Computed values

When monoclinic Zr4Co2In4Sn (P2/m) is calculated with r2SCAN, the mean Zr Bader volume is 15.9 Å³, the mean Co Bader volume is 17.0 Å³, the mean In Bader volume is 24.8 Å³ and the mean Sn Bader volume is 26.6 Å³.
When La2Au3InAl4 (P-4m2) is calculated with r2SCAN, the mean La Bader volume is 22.9 Å³, the mean Au Bader volume is 33.4 Å³, the mean In Bader volume is 25.8 Å³ and the mean Al Bader volume is 10.4 Å³.
We ran r2SCAN on tetragonal CrPd6Te (P4/mmm) and found that its mean Cr Bader volume is 10.9 Å³, its mean Pd Bader volume is 16.0 Å³ and its mean Te Bader volume is 18.8 Å³.
We ran r2SCAN+U on triclinic MnMoF6 (P-1) and found that its mean Mn Bader volume is 9.9 Å³, its mean Mo Bader volume is 10.5 Å³ and its mean F Bader volume is 15.4 Å³.
We ran r2SCAN on orthorhombic Cd2Nb2O7 (Ima2) and found that its mean Cd Bader volume is 15.3 Å³, its mean Nb Bader volume is 8.8 Å³ and its mean O Bader volume is 13.2 Å³.
When tetragonal Ba2Pd3InSn4 (P-4m2) is calculated with r2SCAN, the mean Ba Bader volume is 26.7 Å³, the mean Pd Bader volume is 24.6 Å³, the mean In Bader volume is 24.4 Å³ and the mean Sn Bader volume is 25.9 Å³.
When CdAl2Te2Se2 (P1) is calculated with r2SCAN+rVV10, the mean Cd Bader volume is 22.6 Å³, the mean Al Bader volume is 7.4 Å³, the mean Te Bader volume is 44.7 Å³ and the mean Se Bader volume is 37.8 Å³.
When Ca2In3Ga (P3m1) is calculated with r2SCAN, the mean Ca Bader volume is 15.2 Å³, the mean In Bader volume is 31.7 Å³ and the mean Ga Bader volume is 28.0 Å³.